Computed values

Formula  Space group  Theory  Result
Li  Im-3m  OFR2  unit cell volume 39.63 Å³; number of atoms in the cell 2
Mo-W-Au compound MoWAu10  C2/m, #12  HISS  unit cell volume 422.8 Å³; number of formula units Z 2
wurtzite CdO  P63mc, #186  DFT (r2SCAN)  unit cell volume (4 atoms) 65.00 Å³
VIrO4  Cmmm  PET-OMAD-S (machine-learned potential)  unit cell volume 121.1 Å³; number of atoms in the cell 12
MnGeO3  Pbca  DFT (PBE)  unit cell volume (Z = 16) 1016 Å³; volume per atom 12.70 Å³
MnSeO3  Pnma, #62  r2SCAN+rVV10  unit cell volume 242.0 Å³; number of formula units Z 4
1T-TaS2  -  r2SCAN+D3(BJ)  unit cell volume 58.08 Å³; number of formula units Z 1
magnesium zinc telluride (MgZn4Te5)  I-4m2, #119  DFT (PBEsol)  unit cell volume 578.8 Å³; number of atoms in the cell 20
CuBSSe  Cc, #9  CHGNet 0.3.0 (machine-learned potential)  unit cell volume (Z = 4) 249.2 Å³
titanium niobium selenide (TiNb3Se6)  P6322, #182  r2SCAN+rVV10  unit cell volume (20 atoms) 408.0 Å³; volume per atom 20.40 Å³
titanium platinum silicide (TiPtSi)  Pnma, #62  DFT (PBEsol)  unit cell volume (Z = 4) 174.5 Å³
Mo2Si3C5  Imm2, #44  MACE-MPA-0 (machine-learned potential)  unit cell volume (Z = 2) 230.2 Å³; volume per atom 11.51 Å³